{"formula": "Ba2LuSbO6", "sg": "Fm-3m", "xc": "SCAN+rVV10", "unit cell volume [Å³]": 579.2, "number of formula units Z": 4}
{"formula": "cubic RuC₅₃", "sg": "F-43m, cubic", "xc": "hybrid DFT (HSE06)", "unit cell volume [Å³]": 1253, "number of formula units Z": 4, "volume per atom [Å³]": 5.800}